| Compound | Symmetry | System | Functional | Remark | Result |
|---|---|---|---|---|---|
| monoclinic hafnia | - | (C$_{\mathrm{O}}$–In$_{\mathrm{Hf}}$) defect complex | HSE06 hybrid DFT | the host may rearrange around C_O–In_Hf(+5); shallow levels aren't counted | highest stable q 5 e |
| IGZO (InGaZnO$_{4}$) | #10 | (Ga$_{\mathrm{Zn}}$–V$_{\mathrm{Zn}}$) defect complex, ordered mixed crystal | HSE06 hybrid DFT | the host may rearrange around Ga_Zn–v_Zn(+2); a lower state of Ga_Zn–v_Zn(+2) may be missing; shallow levels aren't counted | highest stable q 2 e |
| β-gallium(III) oxide | #12 | (Ca$_{\mathrm{Ga}}$–H$_{\mathrm{i}}$) defect complex | HSE06 hybrid DFT | shallow levels aren't counted | highest stable q 1 e; most negative thermodynamically stable charge state 0 e |